Calculated properties

crystal  space group  case  method  result
CuAg2Zn3  Cmmm  -  DFT-r2SCAN  energy above the hull (EAH) 35 meV atom⁻¹; atomisation energy per atom 2.39 eV per atom; total DOS at the Fermi energy 0.22 per eV per atom; Sommerfeld parameter γ from the bare DOS at E_F 3.06 mJ/(mol K²); theoretical density 9.07 g/cm3
TiAl3-type TaPd3  -  -0.5% (110) biaxial strain  PBEsol+DMFT  γ_el 3.204 mJ/(mol K²)
BaAgGa11  C2/m, #12  -  DFT-r2SCAN  energy above the hull (EAH) 128 meV atom⁻¹; atomisation energy per atom 2.85 eV per atom; total DOS at the Fermi energy 0.34 per eV per atom; Sommerfeld parameter γ from the bare DOS at E_F 10.3 mJ/(mol K²); theoretical density 6.51 g/cm3
Au13In2  P-1  -  DFT-r2SCAN  energy above the hull (EAH) 33 meV atom⁻¹; atomisation energy per atom 3.33 eV per atom; total DOS at the Fermi energy 0.29 per eV per atom; Sommerfeld parameter γ from the bare DOS at E_F 10.3 mJ/(mol K²); theoretical density 16.42 g/cm3; formation enthalpy with spin-orbit coupling -0.040 eV per atom
FeCoAl2  P4/mmm, #123  -  DFT-r2SCAN  energy above the hull (EAH) 44 meV atom⁻¹; atomisation energy per atom 4.49 eV per atom; total DOS at the Fermi energy 0.44 per eV per atom; Sommerfeld parameter γ from the bare DOS at E_F 4.12 mJ/(mol K²); theoretical density 5.95 g/cm3
VMn2CoIr2Ga2  P-4m2, #115  -  DFT-r2SCAN  energy above the hull (EAH) 0.0 meV atom⁻¹; atomisation energy per atom 4.92 eV per atom; total DOS at the Fermi energy 0.44 per eV per atom; Sommerfeld parameter γ from the bare DOS at E_F 8.24 mJ/(mol K²); theoretical density 11.53 g/cm3; formation enthalpy with spin-orbit coupling -0.441 eV per atom
Y3Mg2AgAu3  Amm2, #38  -  DFT-r2SCAN  energy above the hull (EAH) 0.0 meV atom⁻¹; atomisation energy per atom 3.93 eV per atom; total DOS at the Fermi energy 0.72 per eV per atom; Sommerfeld parameter γ from the bare DOS at E_F 15.30 mJ/(mol K²); theoretical density 8.43 g/cm3; formation enthalpy with spin-orbit coupling -0.749 eV per atom
TiCoNi  P-3m1, #164  -  DFT-r2SCAN  energy above the hull (EAH) 138 meV atom⁻¹; atomisation energy per atom 4.94 eV per atom; total DOS at the Fermi energy 0.62 per eV per atom; Sommerfeld parameter γ from the bare DOS at E_F 4.38 mJ/(mol K²); theoretical density 7.49 g/cm3
Ti4AlSb  C2/m, #12  -  PBEsol+DMFT  γ_el 15.270 mJ/(mol K²)
BaHfSe3  P-1, #2  -  r²SCAN+rVV10  S_vib(50 K) 46.5 J/(mol K); S_vib(100 K) 102.5 J/(mol K); S_vib(200 K) 178.0 J/(mol K); S_vib(298 K) 225.0 J/(mol K); S_vib(600 K) 311.0 J/(mol K); S_vib(1000 K) 374.5 J/(mol K)
Ca3Ni4In7  C2/m, #12  -  DFT-r2SCAN  energy above the hull (EAH) 80 meV atom⁻¹; atomisation energy per atom 3.31 eV per atom; total DOS at the Fermi energy 0.48 per eV per atom; Sommerfeld parameter γ from the bare DOS at E_F 16.0 mJ/(mol K²); theoretical density 6.62 g/cm3
Na2UHfSe4  P2/m, #10  -  DFT-r2SCAN  energy above the hull (EAH) 51 meV atom⁻¹; atomisation energy per atom 4.51 eV per atom; total DOS at the Fermi energy 0.35 per eV per atom; Sommerfeld parameter γ from the bare DOS at E_F 6.48 mJ/(mol K²); theoretical density 6.64 g/cm3; formation enthalpy with spin-orbit coupling -1.486 eV per atom